First-principles data

The (011) surface of Hf4O (Cmce) was studied in r²SCAN, where its WF equals 3.6 eV.
Within r²SCAN, the (10-1) facet of Nb2NiP (P21/m) (outermost layer Ni, subsurface Nb) is found to have a WF of 4.5 eV.
Within r²SCAN, the (100) surface of MnFeGa (Pnma) (ending in Mn over Fe) is found to have a WF of 4.1 eV.
Within HSE, the (101) facet of Al2InTi3 (P4/mmm) (film 8.4 angstroms in thickness) is found to have a WF of 3.8 eV.